Calculated properties

Crystal & Space group & Case & Functional & Remark & Result & experiment \\
\hline
triclinic C$_{14}$H$_{17}$ClN$_{2}$ & P$\bar{1}$, no. 2 & - & DFT-HSE06 & - & calculated electronic band gap 4.98 eV & - \\
elpasolite-type AlNaRb$_{2}$F$_{6}$ & - & T = 300 K & DFT-r2SCAN & - & phonon frequency below which 50% of the heat is carried for a grain size of 100 nm 65 cm^-1; phonon frequency below which 90% of the heat is carried for a grain size of 100 nm 154 cm^-1 & - \\
orthorhombic MnRb$_{2}$Br$_{2}$Cl$_{2}$ & Immm, no. 71 & - & DFT-HSE06 & - & calculated minimum direct energy gap 4.94 eV & - \\
monoclinic WAs$_{2}$O$_{8}$ & C2/m, no. 12 & - & r²SCAN+rVV10 & - & occupation n_2p per O atom 4.9; oxygen 2p band centre (filled states only, valence band top at zero) -2.62 eV & - \\
monoclinic AuAsSe & P2$_{1}$/c, no. 14 & - & r²SCAN+rVV10 shifted to the HSE06 gap & - & long-wavelength limit of the optical refractive index n$_{∞}$ 3.92; optical dielectric constant 15.3; refractive index n (λ = 589 nm) 4.83; static electronic birefringence 1.124; birefringence at 589 nm 2.980; direct-transition absorption onset at α = 1 × 10⁴ cm⁻¹ 1.27 eV & - \\
MgHgS2 & Pna21 & - & DFT-r2SCAN & - & bulk modulus B 59 GPa & - \\
monoclinic ordered PtGe$_{0.5}$Si$_{0.5}$ & P2$_{1}$/m, no. 11 & - & DFT-r2SCAN & - & Im ε$_{inter}$ at ħω = 0.5 eV 47; Im ε$_{inter}$ at ħω = 0.75 eV 22; Im ε$_{inter}$ at ħω = 1 eV 18; Im ε$_{inter}$ at ħω = 1.25 eV 15; Im ε$_{inter}$ at ħω = 1.5 eV 13; Im ε$_{inter}$ at ħω = 2 eV 15 & - \\
monoclinic barium strontium calcium telluride Ba$_{3}$SrCa$_{2}$Te$_{6}$ & C2/m, no. 12 & T = 300 K & r²SCAN+rVV10 & - & median mean free path of heat-carrying phonons 31 nm; median velocity of the phonons responsible for heat conduction 1.6 km/s; median relaxation time τ of the heat carriers 17 ps & - \\
triclinic C$_{8}$HCsN$_{4}$O$_{2}$ & P$\bar{1}$, no. 2 & - & r²SCAN+rVV10 & - & occupation n_5p per Cs atom 6.0; cesium 5p band centre (filled states only, valence band top at zero) -6.73 eV; occupation n_2p per C atom 2.3; carbon 2p band centre (filled states only, valence band top at zero) -5.79 eV; occupation n_2p per O atom 4.6; oxygen 2p band centre (filled states only, valence band top at zero) -4.22 eV & - \\
monoclinic yttrium iron carbide Y$_{2}$FeC$_{2}$ & C2/m, no. 12 & (010) surface, 10.0 Å thick film & DFT-PBEsol & - & N(E) within ~0.2 eV of E$_{F}$ 0.597 states/eV per atom; spin polarisation near the Fermi level 21.50 %; largest on-site spin moment 0.652 μB & - \\
monoclinic cesium cadmium zinc oxide Cs$_{2}$CdZn$_{2}$O$_{4}$ & C2/m, no. 12 & - & r²SCAN shifted to the HSE06 gap & - & refractive index at 589 nm nearly normal to the ab plane 1.96; real part of the refractive index at 589 nm with the electric field 8° off the a axis 2.01; index of refraction for b-polarized light (589 nm) 2.04 & - \\
β-Y$_{2}$Si$_{2}$O$_{7}$ & C2/m, no. 12 & ε$_{biax}$ = -2% in the (001) plane & DFT-r2SCAN & - & lowest optical phonon frequency at Γ (imaginary shown as negative) 115.8 cm^-1; mean high-frequency relative permittivity 3.063; mean long-wavelength refractive index 1.750 & unstrained Y2Si2O7 (phase not stated): refractive index 1.731 (at 589 nm, least principal value) \\
R$\bar{3}$m PdCoO$_{2}$(0001)/R$\bar{3}$m Bi$_{2}$GeTe$_{4}$(0001) & - & - & r²SCAN+rVV10 & - & minimum interfacial distance 2.47 angstrom & - \\
hexagonal Pd$_{2}$Ge & P$\bar{6}$2m, no. 189 & - & DFT-r2SCAN & - & plasma energy 4.85 eV; root mean square (RMS) electron velocity on the Fermi surface 8.07 ×10⁵ m/s; ρλ 17.3 ×10⁻¹⁶ Ω m²; minimum plasma frequency 4.54 eV; largest principal plasma frequency 5.40 eV; ρλ product along the best axis 13.8 ×10⁻¹⁶ Ω m² & - \\
tetragonal Ga$_{2}$TeSe$_{4}$ & I4/m, no. 87 & - & r²SCAN+SOC & - & undoped Seebeck coefficient at 900 K in the density-of-states scattering model -588 μV/K & - \\
orthorhombic AgK$_{2}$GeBr$_{5}$ & Cmc2$_{1}$, no. 36 & - & r²SCAN+rVV10 & - & E$_{hull}$ 25 meV atom⁻¹; cohesive energy per atom 3.00 eV atom⁻¹; ρ 4.06 g/cm^3 & - \\
Fd$\bar{3}$m Ge(100) with a Pm$\bar{3}$m SrTiO$_{3}$(100) overlayer & - & - & r²SCAN+rVV10 with HSE06 band edges & - & valence-band edge of SrTiO$_{3}$ above that of Ge -3.10 eV; conduction-band edge of SrTiO$_{3}$ above that of Ge -0.438 eV & - \\
triclinic CoSO$_{4}$F & P$\bar{1}$, no. 2 & - & r²SCAN+U shifted to the HSE06 gap & - & calculated onset energy in excess of the band gap E$_{g}$ 0.22 eV; direct-transition absorption onset at α = 10 × 10⁴ cm⁻¹ 3.03 eV; direct-transition absorption coefficient α(589 nm) 0.00 per μm; η$_{max}$ of an ideal 0.5 μm thick solar cell (direct transitions only) 6.8 % & - \\
monoclinic hafnium titanium selenide Hf$_{2}$TiSe$_{4}$ & C2/m, no. 12 & - & DFT-HSE06 & - & calculated electronic band gap 0.00 eV & - \\
Fe3Si & Fm-3m & -4.5% uniaxial strain along [111] & PBEsol+DMFT & - & largest long-lived d-shell local moment in the paramagnetic state 2.251 μB; largest instantaneous d-shell magnetic moment 2.546 μB & - \\
rhombohedral copper gallium fluoride CuGaF$_{6}$ & R$\bar{3}$, no. 148 & - & r²SCAN shifted to the HSE06 gap & - & refractive index at 589 nm (E ⊥ c) 1.73; refractive index for 589 nm light polarised parallel to the c-axis 1.76 & - \\
rhombohedral rubidium gallium arsenide Rb$_{5}$GaAs$_{2}$ & R$\bar{3}$m, no. 166 & - & r²SCAN+rVV10 & - & wavelength of the reflectance dip 720 nm; reflectivity at the dip 3 % & - \\
monoclinic silver rhodium fluoride AgRhF$_{6}$ & P2$_{1}$/c, no. 14 & - & DFT-r2SCAN & - & electron effective mass m* 4.40 m₀ & - \\
Fm-3m Ac(100) on Pmc21 InGaN2(100) [wurtzite (11-20)] & - & - & r²SCAN+rVV10 with HSE06 band edges & this method failed a lab check: a barrier's change between two metals on one substrate & Φ$_{Bn}$ 0.210 eV; Φ$_{Bp}$ 1.38 eV & - \\
orthorhombic potassium niobium selenide K$_{3}$NbSe$_{4}$ & Pnma, no. 62 & - & r²SCAN and r²SCAN+rVV10 & - & largest ω$_{LO}$ among the polar modes 340 cm^-1 & - \\
monoclinic CdGe$_{2}$Br$_{6}$ & C2/m, no. 12 & - & r²SCAN+rVV10 & - & density-of-states mass m$_{d}$* for holes 3.8 m₀; effective density of states at the valence band edge at room temperature 1.9e+20 per cm³; energy separation ΔE to the next valence band 0.01 eV & - \\
monoclinic barium tin telluride Ba$_{5}$SnTe$_{6}$ & C2/m, no. 12 & $\mathrm{Sb_{Sn}}$, at the allowed chemical potentials that minimize its formation energy & r²SCAN+rVV10 with HSE06 band edges & further charges may be stable & formation energy with the Fermi level at midgap 0.49 eV & - \\
monoclinic Se$_{2}$Br & C2/m, no. 12 & - & r²SCAN+rVV10 & - & volume per atom 27.8 Å^3/atom & - \\
tetragonal lithium copper telluride LiCuTe & P4/nmm, no. 129 & - & DFT-r2SCAN & - & zz component of the Li electric-field-gradient tensor in its principal axis system 0.006 ×10²¹ V/m²; lithium electric field gradient (EFG) asymmetry parameter 0.00; magnitude of C$_{Q}$(Li) 0.0057 MHz; maximum lithium nuclear quadrupole resonance (NQR) frequency 0.0028 MHz; zz component of the Cu electric-field-gradient tensor in its principal axis system -0.74 ×10²¹ V/m²; copper electric field gradient (EFG) asymmetry parameter 0.00 & - \\
junction between AlGaN (Al fraction 0.9375) and AlGaN (Al fraction 0.625) (substrate: AlN(0001)) & - & - & HSE06+SOC & this method failed a lab check: barrier for holes & valence-band edge of Al$_{0.9375}$Ga$_{0.0625}$N above that of Al$_{0.625}$Ga$_{0.375}$N -0.280 eV & - \\
hexagonal ordered Cs$_{0.75}$Rb$_{0.25}$Au & P6$_{3}$/mmc, no. 194 & - & DFT-r2SCAN & - & ρ 4.55 g/cm^3; E$_{compound}$ − E$_{competing}$ phases 134 meV atom⁻¹; cohesive energy per atom 2.27 eV atom⁻¹ & - \\
Ag3Zr2F14 & P-1 & - & DFT-HSE06 & - & maximum absolute site-projected moment within Ag spheres 0.66 μB & - \\